First-principles data

Crystal & Symmetry & Theory & Result & measured \\
\hline
KNaEuNbO$_{5}$ & P4/nmm & r2SCAN meta-GGA & C$_{v}$(50 K) 37.8 J/(mol K); C$_{v}$(100 K) 90.9 J/(mol K); C$_{v}$(200 K) 152.1 J/(mol K); C$_{v}$(298 K) 181.8 J/(mol K); C$_{v}$(600 K) 211.5 J/(mol K); C$_{v}$(1000 K) 219.6 J/(mol K) & - \\
Hf$_{4}$AuSi$_{4}$ & C2/m & r2SCAN meta-GGA & E$_{hull}$ 12 meV per atom; atomization energy per atom 6.05 eV atom⁻¹; density of states at the Fermi energy 0.36 per eV per atom; unrenormalised electronic heat capacity coefficient 7.65 mJ/(mol K²); density 11.12 g/cm³; formation energy per atom including spin-orbit coupling -0.773 eV atom⁻¹ & - \\
MnCu$_{5}$Al$_{6}$ & Immm & r2SCAN meta-GGA & E$_{hull}$ 33 meV per atom; atomization energy per atom 3.91 eV atom⁻¹; density of states at the Fermi energy 0.22 per eV per atom; unrenormalised electronic heat capacity coefficient 6.1 mJ/(mol K²); density 5.72 g/cm³ & - \\
CaB$_{2}$C$_{2}$ & I4/mcm & r2SCAN meta-GGA & S$_{vib}$(50 K) 1.0 J/(mol K); S$_{vib}$(100 K) 9.0 J/(mol K); S$_{vib}$(200 K) 32.5 J/(mol K); S$_{vib}$(298 K) 55.5 J/(mol K); S$_{vib}$(600 K) 115.0 J/(mol K); S$_{vib}$(1000 K) 170.5 J/(mol K) & - \\
Ag$_{4}$ZnAl$_{7}$ & P$\bar{3}$m1 & r2SCAN meta-GGA & E$_{hull}$ 17 meV per atom; atomization energy per atom 3.19 eV atom⁻¹; density of states at the Fermi energy 0.24 per eV per atom; unrenormalised electronic heat capacity coefficient 6.8 mJ/(mol K²); density 5.84 g/cm³ & - \\
NbCrP & Pnma & r2SCAN meta-GGA & E$_{hull}$ 0.0 meV per atom; atomization energy per atom 5.20 eV atom⁻¹; density of states at the Fermi energy 0.36 per eV per atom; unrenormalised electronic heat capacity coefficient 2.55 mJ/(mol K²); density 7.14 g/cm³ & - \\
W$_{5}$Mn$_{2}$B$_{6}$ & Amm2 & a learned potential, harmonic, on a structure that the potential relaxed and DFT didn't & first phononic band gap edge ratio from a machine-learned interatomic potential (upper/lower, 1 when there is no gap) 1.05; E$_{ZP}$ (ML potential) 67.7 meV per atom; harmonic lattice entropy at 298 K from ML force field phonons 255 J/(mol K) & - \\
Te & C2/m & r2SCAN+rVV10 & E$_{hull}$ 57 meV per atom; atomization energy per atom 2.45 eV atom⁻¹; density of states at the Fermi energy 0.16 per eV per atom; unrenormalised electronic heat capacity coefficient 0.38 mJ/(mol K²); density 6.62 g/cm³; formation energy per atom including spin-orbit coupling 0.052 eV atom⁻¹ & Te (P3121): cohesive energy = 197 kJ/mol (atomisation energy); Te (amorphous): formation enthalpy = 2.7 kcal/mol (298 K, amorphous precipitate); Te (metallic, P3121): density = 6.25 g/cm³ (293 K) \\